DFT results

| crystal | symmetry | method | result |
|---|---|---|---|
| Cs2Li2SiO4 | P-1 | r2SCAN | cell volume 287.3 Å³; number of atoms in the cell 18; volume per atom 15.96 Å³ |
| CoNi2Sn2S2 | C2/m | SevenNet-l3i5 (machine-learned potential) | cell volume (14 atoms) 230.3 Å³ |
| palladium monotelluride (PdTe) | R3m | r2SCAN+rVV10 | cell volume (hexagonal axes, Z = 9) 402.5 Å³ |
| ZrTiSe4 | P-4m2 | PET-OMat-S (machine-learned potential) | cell volume 139.2 Å³; number of formula units Z 1; volume per atom 23.20 Å³ |
| Ge3P4 | I-43d | SevenNet-l3i5 (machine-learned potential) | cell volume 552.7 Å³; number of formula units Z 4; volume per atom 19.74 Å³ |
| Zn4Pb3SiAs8 | C2 | PET-OMAD-S (machine-learned potential) | cell volume (32 atoms) 799.5 Å³ |
| Sc2SnP | R-3m | r2SCAN | cell volume (hexagonal axes, Z = 3) 260.4 Å³; volume per atom 21.70 Å³ |
| CuHg2BSe2S2 | P1 | PBEsol | cell volume (Z = 1) 162.6 Å³ |
| AgHgPS4 | I-4 | HSE06 | cell volume (14 atoms) 347.6 Å³ |
| rhombohedral bismuth triiodide | - | r2SCAN+rVV10 | cell volume (hexagonal axes) 1038 Å³; number of formula units Z 6 |
| V4O7F5 | P1 | r2SCAN+U | cell volume 197.8 Å³; number of atoms in the cell 16; volume per atom 12.36 Å³ |
| In3S4 | Cmmm | r2SCAN | cell volume (14 atoms) 318.5 Å³ |